We ran DFT-r2SCAN on Rh2 Ru1 Ta3 (space group P4/mmm, no. 123) and found that its real dielectric function ε_1(633 nm) is 7.0 and its imaginary part of the relative permittivity at 633 nm is 24.
When Ba3 In2 Zn4 (space group C2/m, no. 12) is calculated with DFT-r2SCAN, the real dielectric function ε_1(633 nm) is -6.4 and the imaginary part of the relative permittivity at 633 nm is 13.
When Pd1 Se6 Zr2 (space group C2/m, no. 12) is calculated with r2SCAN+rVV10, the real dielectric function ε_1(633 nm) is 8.3 and the imaginary part of the relative permittivity at 633 nm is 8.8.
We ran DFT-r2SCAN on Fe1 Mn3 (space group Immm, no. 71) and found that its real dielectric function ε_1(633 nm) is -1.1 and its imaginary part of the relative permittivity at 633 nm is 35.
When La2Ir4InAs3 (space group P-4m2) is calculated with DFT-r2SCAN, the real dielectric function ε_1(633 nm) is 6.4 and the imaginary part of the relative permittivity at 633 nm is 18.
When Zr2Cu3Zn (space group P63/mmc) is calculated with DFT-r2SCAN, the real dielectric function ε_1(633 nm) is -7.4 and the imaginary part of the relative permittivity at 633 nm is 21.
When CoPt (space group Cmcm) is calculated with DFT-r2SCAN, the real dielectric function ε_1(633 nm) is -11 and the imaginary part of the relative permittivity at 633 nm is 32.
When CaHgSn (space group P63mc) is calculated with DFT-r2SCAN, the real dielectric function ε_1(633 nm) is 24 and the imaginary part of the relative permittivity at 633 nm is 38.
We ran DFT-r2SCAN on Pt1 Sr2 Zn1 (space group Amm2, no. 38) and found that its real dielectric function ε_1(633 nm) is -2.7 and its imaginary part of the relative permittivity at 633 nm is 12.
When La1 P2 Pd1 Rh1 (space group P4/nmm, no. 129) is calculated with DFT-r2SCAN, the real dielectric function ε_1(633 nm) is -0.72 and the imaginary part of the relative permittivity at 633 nm is 12.
When CaCu2ZnSi (space group Imm2) is calculated with DFT-r2SCAN, the real dielectric function ε_1(633 nm) is -3.6 and the imaginary part of the relative permittivity at 633 nm is 17.
We ran DFT-r2SCAN on Pt1 Rh2 Ru1 (space group P4/mmm, no. 123) and found that its real dielectric function ε_1(633 nm) is -33 and its imaginary part of the relative permittivity at 633 nm is 33.